formula, space group, method, result
CuSO4, "C2/c, no. 15", r2SCAN, volume of the unit cell (24 atoms) 307.0 Å³
CaInSn2, P4/mmm, PBE, unit-cell volume (Z = 1) 108.2 Å³; volume per atom 27.05 Å³
FeWF6, Fm-3m, r2SCAN, unit-cell volume (32 atoms) 502.7 Å³
BeCu2SnTe4, "I-4, no. 82", MACE-MPA-0 (machine-learned potential), volume of the unit cell (16 atoms) 444.5 Å³
CsLaRh4Ge4, "P4/mmm, no. 123", r2SCAN, volume of the unit cell (10 atoms) 220.3 Å³
MnFe4Co2, Fmm2, MEAM (force field), unit-cell volume 325.3 Å³; number of atoms in the cell 28
Nb5GaC2, Immm, r2SCAN, unit cell volume (Z = 2) 232.2 Å³
AgCu, "Cmmm, no. 65", PET-MAD-S 1.6 (machine-learned potential), unit cell volume 231.0 Å³; number of formula units Z 8; volume per atom 14.44 Å³
NbTi2O6, "P-3m1, no. 164", PBE, volume of the unit cell 88.35 Å³; number of formula units Z 1
GeSnSSe, "R3m, no. 160", PBEsol, cell volume (hexagonal axes) 273.4 Å³; number of atoms in the cell 12
A15 Nb3Ga, -, PET-MAD-S 1.6 (machine-learned potential), cell volume 139.0 Å³; number of formula units Z 2
Pd3Si2, "R-3m, no. 166", SevenNet-l3i5 (machine-learned potential), cell volume V (hexagonal axes) 222.1 Å³; number of formula units Z 3